Within LDA+U, by the generalised Bloch theorem, NaCu₂O₂ (space group C2/m, monoclinic) is found to have a GBT spin-spiral energy gain ΔE vs. the lowest collinear state of 0.8 meV per magnetic atom and a spin-spiral modulation wavelength with generalized Bloch boundary conditions of 13 angstrom.